When AgBr (Fm-3m) is measured, the refractive index is 2.2 (at 10000 nm). rock salt silver bromide (Fm-3m) (cell and ions relaxed in r2SCAN+rVV10) was studied in DFT-r2SCAN (remark: of the electrons alone, at long wavelengths), where its index of refraction (n) equals 2.31 and its birefringence Δn equals 0.000.